First-principles data

According to r²SCANh, Na4P2S6 in C2/m has a unit cell volume (Z = 2) of 544.1 Å³.